Computed values

Compound, Space group, Functional, Volume of the unit cell [Å³], Number of atoms in the cell
triclinic WMo2, P-1, DFT (r2SCAN), 94.77, 6